Computed values

With r²SCAN+rVV10, we obtain for strontium platinum tin germanide (SrPtSn₂Ge) (space group I4mm, no. 107) a conventional cell volume (10 atoms) of 238.5 Å³. Calculations on c-boron monophosphide with PBE yield a unit cell volume (8 atoms) of 93.97 Å³ and a volume per atom of 11.75 Å³. Calculations on cubic antiperovskite Ba₃SnO with PBEsol+D3(BJ) yield a unit cell volume (Z = 1) of 152.2 Å³. With SCAN, we obtain for intermetallic MgZrNi₂ (space group Fm3̄m, no. 225) a unit cell volume of 235.6 Å³ and a number of formula units Z of 4. With r2SCAN, we obtain for iron monoaluminide (space group R3̄m, no. 166) a unit cell volume (hexagonal axes) of 1026 Å³, a number of formula units Z of 39 and a volume per atom of 13.15 Å³. Calculations on zirconium molybdenum sulfide (ZrMoS₄) (space group P6̄m2, no. 187) with GFN1-xTB (tight binding) (remark: doubtful: it relaxed to a cell whose proportions differ from the given one's by over 8%) yield a volume of the conventional unit cell of 116.8 Å³ and a number of formula units Z of 1. With r²SCAN+rVV10, we obtain for Cu3SeS5 (space group Cm) a unit cell volume of 305.3 Å³ and a number of atoms in the cell of 18. Calculations on FeNbS2Te2 (space group P-6m2) with rev-vdW-DF2 yield a volume of the conventional unit cell of 125.6 Å³ and a number of formula units Z of 1. Calculations on ScFePd2 (space group I4/mmm) with PBE yield a unit cell volume of 127.9 Å³ and a number of atoms in the cell of 8. With PET-OMat-S (machine-learned potential), we obtain for potassium copper telluride (KCuTe) (space group P6̄m2, no. 187) a volume of the unit cell (Z = 1) of 88.91 Å³. With GFN1-xTB (tight binding), we obtain for NbMoS3Se (space group P3m1) (remark: doubtful: it relaxed to a cell whose proportions differ from the given one's by over 8%) a volume of the unit cell of 104.5 Å³, a number of formula units Z of 1 and a volume per atom of 17.41 Å³. Calculations on high-pressure delta-vanadia with r2SCAN yield a cell volume V (28 atoms) of 285.2 Å³. With HSE06, we obtain for BaTa2V2O11 (space group R-3m) a volume of the unit cell (hexagonal axes, 48 atoms) of 754.6 Å³. Calculations on molybdenum indium gallium oxide (Mo₂InGaO₈) (space group Imm2, no. 44) with PET-OMat-S (machine-learned potential) yield a unit cell volume of 281.4 Å³ and a number of formula units Z of 2. Calculations on intermetallic MgWRh₂ (space group P4/mmm, no. 123) with PBEsol yield a cell volume V (4 atoms) of 58.75 Å³ and a volume per atom of 14.69 Å³. With rVV10, we obtain for SnGe₂Sb₆S₃Te₉ (space group Cm, no. 8) a unit cell volume (Z = 2) of 1309 Å³. With vdW-DF3-opt2, we obtain for stannic selenide (space group Pbcn, no. 60) a cell volume (Z = 4) of 321.0 Å³ and a volume per atom of 26.75 Å³. Calculations on intermetallic BaMnSn₂ (space group I4/mmm, no. 139) with r2SCAN yield a cell volume of 504.0 Å³ and a number of formula units Z of 4. With PBEsol, we obtain for PtPdRu₂Ni₂Si₃ (space group Amm2, no. 38) a conventional cell volume of 227.9 Å³ and a number of formula units Z of 2. With r2SCAN, we obtain for Ta₂CN (space group C2/m, no. 12) a unit cell volume (Z = 4) of 175.3 Å³. With r²SCAN+U, we obtain for lithium iron orthosilicate (space group P4̄2c, no. 112) a unit cell volume (Z = 2) of 161.6 Å³. Calculations on neptunium telluride (NpTe₃) (space group Cmcm, no. 63) with r²SCAN+rVV10 yield a volume of the conventional unit cell of 493.6 Å³, a number of formula units Z of 4 and a volume per atom of 30.85 Å³. With PBE, we obtain for strontium cadmium rhenium oxide (Sr₂CdReO₆) (space group Fm3̄m, no. 225) a unit cell volume of 574.5 Å³ and a number of atoms in the cell of 40. With LDA, we obtain for Bi2InGaO6 (space group P-6m2) a unit cell volume of 141.6 Å³ and a number of formula units Z of 1.